Simulation summary

the RPA on formation and cohesion (on r²SCAN's orbitals) gives rhombohedral TiMgN<sub>2</sub> (R-3m) a cohesive energy by the RPA of 5.32 eV per atom.